* V/AlP (001) metal-semiconductor junction: r2SCAN areal energy density of the interface -0.00895 J m-2
* Cd5OS4 (I-4m2): PET-OMAD-S (machine-learned potential) shear modulus (VRH average) 16.02 GPa, modulus of elasticity (Hill average) 44.49 GPa, elastic stiffness c11 99.59 GPa, elastic stiffness c12 46.22 GPa, elastic stiffness c13 60.06 GPa, elastic stiffness c33 71.36 GPa
* orthorhombic BiSbSe3 (Pnma), Se interstitial, at the allowed chemical potentials that minimize its formation energy: r²SCAN+rVV10 with HSE06 band edges (remark: further charges may be stable) E_form at the VBM (q = -2) 3.40 eV
* AuAg2AsSe4 (I-4): r²SCAN+rVV10 reflectivity for light of wavelength 450 nm 38 %, reflectivity for light of wavelength 550 nm 33 %, reflectivity for light of wavelength 633 nm 27 %, reflectivity for light of wavelength 650 nm 27 %
* MnBaSbSe4 (C2/m): r2SCAN calculated density 4.67 g/cm³, crystal binding energy relative to isolated atoms 3.61 eV atom⁻¹
* Nb21S8 (I4/m), T/K = 600: r2SCAN median speed of the phonons responsible for heat conduction along the easiest heat-flow direction 2.2 km/s, median heat-carrier lifetime in the most thermally conductive direction 5.0 ps
* NbPdAl2 (P4/mmm): r2SCAN unscreened Drude plasma frequency ħω_p 4.54 eV, lowest of the three principal unscreened plasma energies 4.41 eV, lowest volume plasmon energy Ep 17.68 eV, solar absorptance αs (opaque) 42 %, luminous transmittance of a 10 nm thick film 23 %, hyperbolic window width 0.00 eV
* RuCo2ScB (P4/mmm): r2SCAN electronic density of states at the Fermi level N(EF) 0.40 per eV per atom
* Th3P4-type La3Te4: r2SCAN cohesion energy 4.84 eV atom⁻¹
* a-C:H (42 at.% H, 2.461 g/cm3): r²SCAN+rVV10 (remark: a learned potential made the glass; the glass is under strong stress; this method failed its lab check; its conductivities tend to be low) κAF at 300 K 1.56 W m⁻¹ K⁻¹, thermal diffusivity D at T = 300 K 0.777 mm²/s
* ZnSn2PbS4 (Cm), (100) biaxial strain, ε = -3%: r2SCAN lowest optical phonon frequency at Γ (imaginary shown as negative) 46.55 cm-1, ε∞ (isotropic average) 9.364, orientationally averaged refractive index in the long-wavelength limit 3.060
* Y4GeTe4 (C2/m), F substitutional on Te, 4i, frac. coords. 0.4 0 0.6, growth conditions minimizing the defect's E_form: r²SCAN+rVV10 with HSE06 band edges E_form at the VBM (q = +1) 0.83 eV, E_form at the VBM (q = 0) 1.00 eV
* Pd2CuO4 (Fd-3m): r²SCAN+U interband contribution to ε2 at 0.5 eV 23, interband contribution to ε2 at 0.75 eV 9.8, interband contribution to ε2 at 1 eV 2.0, interband contribution to ε2 at 1.25 eV 0.20, interband contribution to ε2 at 1.5 eV 5.9, interband contribution to ε2 at 2 eV 21
* alpha-AuO2F6, under 1 GPa pressure: r²SCAN+D3(BJ) lowest optical phonon frequency at Γ (imaginary shown as negative) 95.52 cm-1
* Mo3N2Cl11 (Pca21): r²SCAN+U+rVV10 Curie temp. 1.6 K, magnetic transition temperature (MFA) 2.0 K, Curie-Weiss temperature θCW 2.0 K, magnon bandwidth 1.8 meV
* W3Se5S5 (P21): HSE06 calculated band-gap energy 1.6 eV
* HfWSi, (100) film, about 10 Å thick: r2SCAN mean density of states in a window of roughly ±0.2 eV centred on EF 0.554 states/eV per atom
* lithium niobite (NbLiO2): r2SCAN κL along a at 300 K (BTE, r2SCAN) 27.82 W m⁻¹ K⁻¹, b-axis lattice thermal conductivity at 300 K from the Boltzmann transport equation with r2SCAN 27.82 W m⁻¹ K⁻¹, c-axis κ_lat at 300 K from first-principles Boltzmann transport (r²SCAN) 5.34 W m⁻¹ K⁻¹, Λ at κ_cum/κL = 0.5 (r2SCAN phonon BTE, 300 K) 21.5 nm, lattice contribution to the thermal conductivity at 300 K (directional average, single isotope per element, r2SCAN + BTE) 20.63 W m⁻¹ K⁻¹, proportion of heat-carrying phonon scattering due to four-phonon interactions in an r2SCAN BTE calculation at 300 K 14.8 %
* GeCu2O4 (Fddd): PBEsol+DMFT (remark: not the ground state) maximum long-time d-shell magnetic moment in the paramagnetic phase 0.851 μB, largest unscreened (instantaneous) d-shell local moment 0.938 μB
* VLiCs2Cl6 (P-3m1): HSE06 calculated band-gap energy 3.1 eV
* LaCaBa2S4 (P2/m): r²SCAN+rVV10 plasma frequency ωp 3.19 eV, square root of the mean-square Fermi velocity 6.53 ×10⁵ m/s, resistivity–mean free path product (ρλ) 31.7 ×10⁻¹⁶ Ω m², minimum plasma energy ħω_p 2.99 eV, largest intraband plasma frequency 3.30 eV, resistivity scaling figure of merit ρλ for the best axis 29.7 ×10⁻¹⁶ Ω m²
* GaRhLa (P-62m): r2SCAN rigidity modulus 22.2 GPa, Young's modulus E 61.8 GPa, Poisson's ratio 0.39, calculated density 8.32 g/cm³, inverse volume compressibility 88.6 GPa, universal anisotropy index (5G_V/GR + KV/KR − 6) 1.5
* C14H8CuF4N4O4 (P-1): r²SCAN+rVV10 C11 46.8 GPa, C12 28.6 GPa, C13 2.9 GPa, C22 26.9 GPa, C23 8.0 GPa, C33 37.3 GPa
* Cs3Th2PuSe6 (C2/m): r²SCAN+rVV10 electric field gradient Vzz at Th 6.84 ×10²¹ V/m², ηQ(Th) 0.01, absolute value of eQV_zz/h at the thorium nucleus 515 MHz, max. NQR freq. (Th) 154 MHz